{"formula": "GaVF3", "sg": "Pm-3m", "xc": "r2SCAN+U shifted to the HSE06 gap", "long-wavelength limit of the optical refractive index n∞": 1.82, "ion-clamped dielectric constant": 3.31, "refractive index at 589 nm": 1.91, "direct optical absorption onset E_onset at 1 μm⁻¹ [eV]": 2.30, "calculated absorption onset energy minus bandgap [eV]": 0.48, "direct optical absorption onset E_onset at 10 μm⁻¹ [eV]": 5.28}
{"formula": "Ti2MnPdSb2", "sg": "R3m", "xc": "r2SCAN meta-GGA", "bulk modulus K [GPa]": 100}
{"formula": "C12H12Cl3N2Sb", "sg": "P-1", "xc": "r2SCAN+rVV10", "electron effective mass mn* (density of states) [m_e]": 2.3, "effective density of states in the conduction band at room temperature [cm^-3]": 8.6e+19, "E_CB2 − E_CB1 [eV]": 0.04, "hole effective mass [m_e]": 4.8, "density-of-states mass md* for holes [m_e]": 4.2, "hole effective density of states (Nv) at room temperature [cm^-3]": 2.1e+20}
{"formula": "SrRuTeO6", "sg": "P-31c", "xc": "N12", "maximum site-projected spin moment [Bohr magnetons]": 1.414, "energy relative to the P312 ordering [meV/atom]": 0.004}
{"formula": "Se", "sg": "Cc", "xc": "r2SCAN+rVV10 shifted to the HSE06 gap", "calculated absorption onset energy minus bandgap [eV]": 0.24, "direct optical absorption onset E_onset at 10 μm⁻¹ [eV]": 2.48, "direct absorption coefficient at 589 nm [per μm]": 0.00, "theoretical maximum power conversion efficiency of a 0.5 μm thick solar cell from direct absorption [%]": 12.8}
{"formula": "Mn2Te3", "sg": "P63/mcm", "case": "(10-11) surface plane, 6.1 Å thick film", "xc": "GGA-PBEsol", "nearest-neighbor distance averaged over all atoms [Å]": 2.607, "film thickness (nucleus to nucleus) [Å]": 5.337, "shortest nearest-neighbor distance [Å]": 2.568}
{"formula": "CMo2", "sg": "P-3m1", "case": "+0.75% biaxial strain parallel to (10-10)", "xc": "r2SCAN meta-GGA", "cell volume per atom [Å3/atom]": 12.6}
{"formula": "Mg2Cd2TeSe3", "sg": "C2", "case": "at 300 K", "xc": "r2SCAN+rVV10", "cubic anharmonicity of the forces at classical thermal amplitudes as a percentage of the harmonic term": 23, "percent 4-phonon contribution to τ⁻¹ of heat-carrying phonons": 18, "100 × κC/(κP + κC)": 2}
{"formula": "V2Ni3Pd", "sg": "Pmm2", "xc": "r2SCAN meta-GGA", "remark": "metallic, and in good metals electrons carry most of the heat", "bulk/shear modulus ratio": 2.98, "vl [km/s]": 5.89, "transverse sound velocity [km/s]": 2.84, "average speed of sound [km/s]": 3.19, "Debye temperature [K]": 416, "κ_min [W/m-K]": 1.2}
{"formula": "Hf4AuC2As", "sg": "P-6m2", "xc": "r2SCAN meta-GGA", "Re(ε) at 633 nm": -0.96, "optical dielectric constant (imaginary part, 633 nm)": 9.7}
{"formula": "Sc3As2S", "sg": "P-3m1", "xc": "r2SCAN meta-GGA", "Drude plasma energy [eV]": 4.3, "root-mean-square Fermi velocity [×10⁶ m/s]": 0.69, "Allen–Dynes logarithmically averaged phonon energy [meV]": 24, "Allen–Dynes root-mean-square phonon frequency ω2 [meV]": 26, "λ⟨ω²⟩ [meV²]": 170, "phonon energy ħω where cumulative λ(ω) reaches λ/2 [meV]": 27}
{"formula": "Sr2AuAs", "sg": "R3m", "xc": "DFT-LDA", "remark": "without LO-TO splitting", "highest-frequency Γ mode without LO–TO splitting [1/cm]": 167}
{"formula": "LiTl2ZnCl5", "sg": "Cmc21", "xc": "r2SCAN+rVV10", "ΔHf [eV/atom]": -1.48}
{"formula": "KGdTe4", "sg": "P4/nbm", "xc": "r2SCAN+rVV10 and PBEsol", "vibrational frequency with the highest IR intensity [1/cm]": 126, "intensity of the strongest IR band [km/mol]": 390, "total infrared absorption intensity [km/mol]": 542, "maximum polar-mode LO frequency ωLO [1/cm]": 170}
{"formula": "KNa2BN2", "sg": "I4/mmm", "xc": "r2SCAN meta-GGA", "conduction-band effective mass parallel to the ab plane [m_e]": 0.40, "me*[001] [m_e]": 0.57}
{"formula": "Na4Pm3PuS8", "sg": "R-3m", "xc": "r2SCAN meta-GGA", "electron effective mass mn* (density of states) [m_e]": 9.0, "effective density of states in the conduction band at room temperature [cm^-3]": 6.8e+20, "CB1–CB2 separation within the CBM spin channel [eV]": 0.03, "separation between Ec↑ and Ec↓ [eV]": 0.42, "density-of-states mass md* for holes [m_e]": 12, "hole effective density of states (Nv) at room temperature [cm^-3]": 1.1e+21}